Simulation summary

| formula | space group | functional | result |
|---|---|---|---|
| orthorhombic FeOTe | Pmma | r2SCAN+rVV10 | electronic density of states N(E_F) with SO coupling 0.58 per eV per atom |
| orthorhombic AlZnIr2Y2 | Ibam | r2SCAN | electronic density of states N(E_F) with SO coupling 0.57 per eV per atom; cohesive energy E_c including the spin-orbit interaction 5.16 eV/atom |
| monoclinic Au6Cu2Mn | C2/m | r2SCAN | electronic density of states N(E_F) with SO coupling 0.29 per eV per atom |
| monoclinic Al3Pt2Sc2Si | Cm | r2SCAN | electronic density of states N(E_F) with SO coupling 0.25 per eV per atom; cohesive energy E_c including the spin-orbit interaction 5.25 eV/atom |
| tetragonal In4IrRh | P4/mmm | r2SCAN | electronic density of states N(E_F) with SO coupling 0.45 per eV per atom |
| orthorhombic InAu3Cu2 | Cmmm | r2SCAN | electronic density of states N(E_F) with SO coupling 0.30 per eV per atom |
| orthorhombic Cu5Pt | Cmmm | r2SCAN | electronic density of states N(E_F) with SO coupling 0.29 per eV per atom; cohesive energy E_c including the spin-orbit interaction 4.20 eV/atom |
| cubic W5Nb3 | Im-3m | r2SCAN | electronic density of states N(E_F) with SO coupling 0.42 per eV per atom; cohesive energy E_c including the spin-orbit interaction 7.17 eV/atom |
| rhombohedral PaSc3Na4Te8 | R-3m | r2SCAN+rVV10 | electronic density of states N(E_F) with SO coupling 0.52 per eV per atom |
| NiPt6Zn5 | Immm | r2SCAN | electronic density of states N(E_F) with SO coupling 0.35 per eV per atom; cohesive energy E_c including the spin-orbit interaction 4.08 eV/atom |
| hexagonal HgMg3 | P6_3/mmc | r2SCAN | electronic density of states N(E_F) with SO coupling 0.25 per eV per atom |
| cubic Pt2CuSe4 | Fd-3m | r2SCAN | electronic density of states N(E_F) with SO coupling 0.59 per eV per atom |
| HfZrIrCu | F-43m | r2SCAN | electronic density of states N(E_F) with SO coupling 0.72 per eV per atom; cohesive energy E_c including the spin-orbit interaction 6.05 eV/atom |
| trigonal TaTi3Ge2C2 | P3m1 | r2SCAN | electronic density of states N(E_F) with SO coupling 0.39 per eV per atom |
| cubic GaIrRhMg | F-43m | r2SCAN | electronic density of states N(E_F) with SO coupling 0.26 per eV per atom |
| monoclinic CoMn3Hf4 | P2/m | r2SCAN | electronic density of states N(E_F) with SO coupling 0.73 per eV per atom; cohesive energy E_c including the spin-orbit interaction 4.91 eV/atom |
| Sr5AgAu2 | I4/mcm | r2SCAN | electronic density of states N(E_F) with SO coupling 0.61 per eV per atom |
| tetragonal SnGa4In4 | I4/mmm | r2SCAN | electronic density of states N(E_F) with SO coupling 0.36 per eV per atom |
| tetragonal GaZn2Te4 | I-42m | r2SCAN+rVV10 | electronic density of states N(E_F) with SO coupling 0.50 per eV per atom |
| K2AgPbBr6 | P21/c | r2SCAN+rVV10 | electronic density of states N(E_F) with SO coupling 0.22 per eV per atom |
| tetragonal PtCa2Ge2 | P4/mbm | r2SCAN | electronic density of states N(E_F) with SO coupling 0.25 per eV per atom |
| tetragonal Ru5V4Hf | P4/mmm | r2SCAN | electronic density of states N(E_F) with SO coupling 0.92 per eV per atom; cohesive energy E_c including the spin-orbit interaction 5.87 eV/atom |
| TiTaNiPd | P4mm | r2SCAN | electronic density of states N(E_F) with SO coupling 0.49 per eV per atom |
| monoclinic Os2Y2Ge2B | C2/m | r2SCAN | electronic density of states N(E_F) with SO coupling 0.34 per eV per atom |